Simulation summary

1. Na₄Ho₃BiO₈ (R-3m): r2SCAN (remark: 4f levels left out) calculated band gap 3.64 eV
2. SrGa₁₂O₁₉ (P6₃/mmc): r2SCAN+rVV10 volume 10.3 Å³/atom
3. LaAl₂Ge₂ (P-3m1), (11-20)-oriented surface, 6.4 Å film: r2SCAN density of states within about 0.2 eV of the Fermi level 0.328 states/eV per atom
4. MnGe₃Br₈ (R-3m): r2SCAN+U+rVV10 energy above hull 14 meV/atom, density 4.39 g/cm³
5. LiReO₂F₄ (P-42₁m): r2SCAN Miller ratio 0.004 pm/V
6. C24H16Cd2N14O6 (P-1): r2SCAN+rVV10 volume 10.5 Å³/atom
7. Sr₂CaPbS₄ (P2/m): PET-OMAD-S (machine-learned potential) formation energy -1.78 eV/atom
8. brownmillerite Ca₂MnGaO₅ (Ima2): HSE06 sizes of the largest moments within atomic spheres (Mn) 3.31 μB
9. orthorhombic CaAg(010) deposited on α-Ti₃SiC₂(0001): r2SCAN+rVV10 work of separation 2.22 J/m², shortest distance across 2.68 Å, contact potential -1.98 eV
10. Sc₃Te₂S₂ (C2/m): r2SCAN mean Bader basin volume (Sc) 11.2 Å³, mean Bader basin volume (Te) 38.9 Å³, mean Bader basin volume (S) 27.7 Å³
11. CsSc2F7 (Cmmm): r2SCAN shifted to the HSE06 gap onset of direct absorption at 1 per μm 8.56 eV, calculated onset above band gap 0.63 eV, onset of direct absorption at 10 per μm 8.99 eV, direct absorption at 589 nm 0.00 per μm, efficiency of an ideal solar cell 0.5 μm thick by direct absorption 0.0 %
12. LiSbSe₂ (Fd-3m), (331)-oriented surface: r2SCAN (remark: perhaps lowered by a distortion) surface energy 0.31 J/m2